{"formula": "CdIr2O6", "sg": "P-31m, #162", "case": "face: (0 0 1)", "xc": "a learned potential, on slabs that it relaxed and DFT didn't", "average surface energy of the equilibrium crystal shape from slabs relaxed with a machine-learned potential rather than DFT [J m⁻²]": 1.08, "relative area of the predominant {hkl} family on the equilibrium crystal shape (ECS), from MLIP-optimized slabs without DFT reoptimization [%]": 62, "equilibrium crystal shape (ECS) flatness (slabs relaxed by ML potential, not DFT)": 1.76, "Wulff shape elongation (MLIP-relaxed slabs, no DFT relaxation)": 1, "sphericity Ψ of the Wulff construction from slabs optimized with a machine-learned interatomic potential and not with DFT": 0.89, "relative area of the {001} form in the equilibrium morphology (slabs optimised with a machine-learning force field, not by DFT) [%]": 16.4}